Computed values

Nb4GaC2P in P-6m2 was studied in DFT (r2SCAN), where its cell volume V equals 112.6 Å³, its number of formula units Z equals 1 and its volume per atom equals 14.08 Å³.
Al3PAs2 in I-4m2 was studied in DFT (PBE), where its volume of the unit cell equals 271.0 Å³ and its number of atoms in the cell equals 12.
Within MEAM (force field), FeMn2CoNi8 in P-31m, trigonal is found to have a unit-cell volume of 135.4 Å³ and a number of atoms in the cell of 12.
Within r2SCAN+rVV10, In2Se3 in Cc, monoclinic is found to have a unit-cell volume of 581.8 Å³ and a number of atoms in the cell of 20.
Within PET-OMat-S (machine-learned potential), CuAu-ordered CuInS2 in P-4m2, tetragonal is found to have a cell volume V of 86.92 Å³, a number of formula units Z of 1 and a volume per atom of 21.73 Å³.
Within r2SCAN+rVV10, Cr2InGaO8 in Imm2 is found to have a unit cell volume of 246.3 Å³ and a number of atoms in the cell of 24.
Within DFT (r2SCAN), PbBiCu4FeS6 in Pmc21 is found to have a volume of the conventional unit cell of 500.8 Å³ and a number of atoms in the cell of 26.
Within DFT (r2SCAN), Ba2Fe3As4 in Ibam, orthorhombic is found to have a cell volume (36 atoms) of 853.2 Å³.
Mg2Zn4Ga3 in P-1, triclinic was studied in DFT (r2SCAN), where its unit cell volume equals 151.4 Å³, its number of atoms in the cell equals 9 and its volume per atom equals 16.82 Å³.
LaAuCu4 in F-43m, cubic was studied in WC, where its volume of the conventional unit cell equals 367.9 Å³, its number of atoms in the cell equals 24 and its volume per atom equals 15.33 Å³.
SnMgO2 in P4mm, tetragonal was studied in PBE+D3(BJ), where its cell volume (4 atoms) equals 68.37 Å³.
Within PET-MAD-S 1.6+D3(BJ) (machine-learned potential), ZrTe5 in Cmcm is found to have a unit-cell volume (24 atoms) of 798.1 Å³ and a volume per atom of 33.25 Å³.
Within DFT (PBE), Ta3Se8 in R-3, rhombohedral is found to have a unit cell volume (hexagonal axes, 33 atoms) of 812.8 Å³.
Within DFT (r2SCAN), LiAuHg4In2S8 in Pm, monoclinic is found to have a unit cell volume (Z = 1) of 399.0 Å³ and a volume per atom of 24.94 Å³.
Within DFT (PBEsol), CdCuSSe in R3m, rhombohedral is found to have a conventional cell volume (hexagonal axes) of 213.4 Å³, a number of formula units Z of 3 and a volume per atom of 17.79 Å³.
Within PET-OMAD-S (machine-learned potential), rock-salt NaBr in Fm-3m, cubic is found to have a unit cell volume of 208.9 Å³ and a number of atoms in the cell of 8.
Within DFT (PBEsol), CsTiO6I in C2, monoclinic is found to have a unit-cell volume (Z = 2) of 312.1 Å³.
WIrCu4 in F-43m, cubic was studied in DFT (PBEsol), where its cell volume equals 291.3 Å³ and its number of atoms in the cell equals 24.
Within r2SCAN+rVV10, Cs3SbSe3 in P2_13, cubic is found to have a unit cell volume of 1172 Å³, a number of formula units Z of 4 and a volume per atom of 41.84 Å³.
Sc2TiC3 in P-3m1, trigonal was studied in DFT (r2SCAN), where its cell volume V equals 71.26 Å³ and its number of atoms in the cell equals 6.
Ca3B7C13 in Pmm2, orthorhombic was studied in DFT (r2SCAN), where its volume of the unit cell (Z = 1) equals 265.7 Å³ and its volume per atom equals 11.55 Å³.
Within DFT (r2SCAN), NaCl-type NpTe is found to have a cell volume V of 249.5 Å³ and a number of formula units Z of 4.
Within DFT (r2SCAN), La2Pd2Sn in P4/mbm, tetragonal is found to have a unit cell volume of 247.8 Å³ and a number of formula units Z of 2.
Within DFT (r2SCAN), KTe in P6_3/mmc, hexagonal is found to have a cell volume (8 atoms) of 336.8 Å³.
AgP2BiSe6 in R-3, rhombohedral was studied in PET-OMAD-S+D3(BJ) (machine-learned potential), where its unit cell volume (hexagonal axes) equals 1379 Å³ and its number of atoms in the cell equals 60.
BaSrZn2O4 in Pmn2_1, orthorhombic was studied in SevenNet-0+D3(BJ) (machine-learned potential), where its cell volume V equals 238.0 Å³ and its number of formula units Z equals 2.
Within MS-PBEl, Ir2InGa in P4/mmm, tetragonal is found to have a volume of the conventional unit cell (4 atoms) of 60.86 Å³.
Y6Rh2C in P2_1/c, monoclinic was studied in DFT (r2SCAN), where its conventional cell volume (18 atoms) equals 437.6 Å³.
Within DFT (r2SCAN), MnSe in P6_3/mmc, hexagonal (remark: not the ground state; doubtful: it relaxed to a cell whose proportions differ from the given one's by over 8%) is found to have a conventional cell volume of 82.74 Å³ and a number of atoms in the cell of 4.
SrMg2Au in Cmcm, orthorhombic was studied in DFT (r2SCAN), where its unit cell volume (16 atoms) equals 418.7 Å³.
Mg3Pb2HgS6 in P3m1 was studied in hybrid DFT (HSE06), where its unit cell volume equals 324.3 Å³ and its number of formula units Z equals 1.
Within CHGNet 0.3.0 (machine-learned potential), diaboleite (H4Pb2CuO4Cl2) is found to have a cell volume of 198.1 Å³ and a number of formula units Z of 1.